With r²SCAN, we obtain for Rh₅Ga₂Si in Pbam, No. 55 a mean formation energy of a set of vacancies of 1.52 eV.
With r²SCAN, we obtain for CaGa₄ in I4/mmm, No. 139 a mean formation energy of a set of vacancies of 0.54 eV.
With r²SCAN, we obtain for MnCo₈ in I4/mmm, No. 139 a mean formation energy of a set of vacancies of 1.80 eV.
Calculations on cubic Laves phase TmAl₂ with r²SCAN yield a mean formation energy of a set of vacancies of 1.83 eV.
Calculations on MnPd5 in P-62m with r²SCAN yield a mean formation energy of a set of vacancies of 1.18 eV.
With r²SCAN, we obtain for Lu₂TiTa₂Si₄ in P4₁2₁2, No. 92 a mean formation energy of a set of vacancies of 2.84 eV.
Calculations on HfZr₃Fe₆Al₂ in R3m, No. 160 with r²SCAN yield a mean formation energy of a set of vacancies of 2.80 eV.
With r²SCAN, we obtain for Fe₁₅GaGe₄ in P4/mmm, No. 123 a mean formation energy of a set of vacancies of 1.53 eV.